Computed values

GFN1-xTB (tight binding) run on tetragonal Si₂C₃ [No. 119] finished: volume of the conventional unit cell (Z = 4) = 200.4 Å³, volume per atom = 10.02 Å³
MACE-MPA-0 (machine-learned potential) run on monoclinic HfGe₂Si₃N₈ [No. 6] finished: volume of the conventional unit cell (14 atoms) = 170.8 Å³, volume per atom = 12.20 Å³
DFT (PBEsol) run on tetragonal LuInP₂O₈ [No. 119] finished: volume of the conventional unit cell (24 atoms) = 270.7 Å³
GFN1-xTB (tight binding) run on orthorhombic Ir₇Pt [No. 65] finished: volume of the conventional unit cell = 249.9 Å³, number of atoms in the cell = 16
PET-OMAD-S (machine-learned potential) run on V4C3O [Cmmm] finished: volume of the conventional unit cell = 140.9 Å³, number of formula units Z = 2, volume per atom = 8.809 Å³
r²SCAN+rVV10 run on La5ScAs2S [Cm] finished: volume of the conventional unit cell (Z = 2) = 515.7 Å³
MACE-MPA-0+D3(BJ) (machine-learned potential) run on orthorhombic CdHg₃I₃Br₅ [No. 25] finished: volume of the conventional unit cell (12 atoms) = 431.3 Å³
r²SCAN+rVV10 run on monoclinic In₂AlAsP₂ [No. 4] finished: volume of the conventional unit cell (12 atoms) = 292.8 Å³, volume per atom = 24.40 Å³
vdW-DF2 run on tetragonal SnGeTe₂ [No. 123] finished: volume of the conventional unit cell = 139.3 Å³, number of formula units Z = 1
hybrid DFT (HSE06) run on Zn2MoO4(SeO3) [P21] finished: volume of the conventional unit cell (22 atoms) = 318.1 Å³
DFT (LDA) run on monoclinic TiSbSe₄ [No. 12] finished: volume of the conventional unit cell = 273.7 Å³, number of atoms in the cell = 12, volume per atom = 22.81 Å³
DFT (PBEsol) run on monoclinic HfTiO₄ [No. 13] finished: volume of the conventional unit cell (12 atoms) = 151.4 Å³, volume per atom = 12.62 Å³
r²SCAN+rVV10 run on cubic Mg₆SbAsN₂ [No. 225] finished: volume of the conventional unit cell (Z = 4) = 621.6 Å³
DFT (r2SCAN) run on Mg2SnS4 [I-42m] finished: volume of the conventional unit cell (14 atoms) = 354.7 Å³, volume per atom = 25.33 Å³
DFT (r2SCAN) run on tetragonal Sr₆Ca₂Mg [No. 136] finished: volume of the conventional unit cell = 882.0 Å³, number of formula units Z = 2
r²SCAN+U run on hexagonal Y₂Cu₃O₆ [No. 191] finished: volume of the conventional unit cell (11 atoms) = 183.1 Å³, volume per atom = 16.65 Å³
PET-MAD-S 1.6 (machine-learned potential) run on NaSnSb [P63mc] finished: volume of the conventional unit cell = 187.6 Å³, number of formula units Z = 2
PBE+D3(BJ) run on face-centered cubic Al finished: volume of the conventional unit cell = 63.11 Å³, number of atoms in the cell = 4
PET-OMat-S (machine-learned potential) run on monoclinic PtPdGeSi [No. 4] finished: volume of the conventional unit cell = 132.1 Å³, number of formula units Z = 2, volume per atom = 16.51 Å³
DFT (PBE) run on Hf3Ti5N8 [Pmmm] finished: volume of the conventional unit cell = 168.1 Å³, number of formula units Z = 1, volume per atom = 10.51 Å³
DFT (r2SCAN) run on tetragonal Pd₄S [No. 114] finished: volume of the conventional unit cell (10 atoms) = 149.0 Å³
DFT (LDA) run on tetragonal MgCuP [No. 129] finished: volume of the conventional unit cell = 85.83 Å³, number of formula units Z = 2
DFT (r2SCAN) run on trigonal GaSiAsO₆ [No. 149] finished: volume of the conventional unit cell (Z = 1) = 80.46 Å³
GFN1-xTB (tight binding) run on cubic WCu₇ [No. 225] finished: volume of the conventional unit cell (32 atoms) = 466.6 Å³, volume per atom = 14.58 Å³
r²SCAN+rVV10 run on hexagonal FrTh₂As₃ [No. 194] finished: volume of the conventional unit cell (12 atoms) = 397.2 Å³
LAK run on jeppeite (K₂Ti₆O₁₃) finished: volume of the conventional unit cell = 541.0 Å³, number of atoms in the cell = 42
PET-OMat-S (machine-learned potential) run on orthorhombic Cu₂InBi [No. 25] finished: volume of the conventional unit cell = 82.29 Å³, number of formula units Z = 1
SevenNet-0 (machine-learned potential) run on monoclinic Cs₄Pb₂SnGeI₁₂ [No. 6] finished: volume of the conventional unit cell = 949.5 Å³, number of formula units Z = 1
HISS run on orthorhombic Ga₆AlAsSb₆ [No. 44] finished: volume of the conventional unit cell (28 atoms) = 769.3 Å³
DFT (PBEsol) run on rhombohedral Al₄P₂AsSb [No. 160] finished: volume of the conventional unit cell (hexagonal axes, 24 atoms) = 552.9 Å³, volume per atom = 23.04 Å³
DFT (r2SCAN) run on MoPt3 [R-3m] finished: volume of the conventional unit cell (hexagonal axes) = 183.4 Å³, number of formula units Z = 3
DFT (PBEsol) run on monoclinic MnFe₅CoGe [No. 10] finished: volume of the conventional unit cell = 177.5 Å³, number of atoms in the cell = 16, volume per atom = 11.09 Å³